PBEsol predicts that AgCuBa2Sb2 (P-6m2) (1 + 1 superlattice) has a bulk modulus of 48 GPa.
PBEsol predicts that MnBaO2 (Cmcm) has a bulk modulus of 82 GPa.